Calculated properties

We ran hybrid DFT (HSE06) on LiRuO4 (space group Cmcm) and found that its calculated VBM–CBM gap is 1.19 eV.
When orthorhombic KLaSiC4N8 (space group P21212, orthorhombic) is calculated with DFT (r2SCAN), the rms displacement of K along the a axis at 298 K is 0.132 angstrom, the root mean square displacement (RMSD) of K along the crystallographic b axis at 298 K is 0.183 angstrom, the rms displacement of K along c at 298 K is 0.215 angstrom, the rms displacement of La along the a axis at 298 K is 0.098 angstrom, the root mean square displacement (RMSD) of La along the crystallographic b axis at 298 K is 0.078 angstrom and the rms displacement of La along c at 298 K is 0.085 angstrom.